First-principles data

Compound; Symmetry; Functional; Result
orthorhombic Ta4NiP2; Cmcm, no. 63; DFT (r2SCAN); "unit cell volume 418.9 Å³; number of atoms in the cell 28; volume per atom 14.96 Å³"
orthorhombic K4Cu4Se3S; Imm2, no. 44; DFT (PBEsol); "unit cell volume 550.3 Å³; number of atoms in the cell 24"